DFT results

BaNi3Ag2 [P6/mmm] by DFT-r2SCAN => maximum ρλ over the transport axes 21.1 ×10⁻¹⁶ Ω m², degree of spin polarization of the current 37 %